Computed values

According to PBEsol, ordered InGa0.5Al0.5O3 (space group P-6m2) has a Δn (ne − no) of -0.022.

At the r2SCAN level, Cs2GeF2Cl4 (space group I4/mmm) (remark: doubtful: two programs disagree under PBEsol) shows a Δn (ne − no) of -0.058.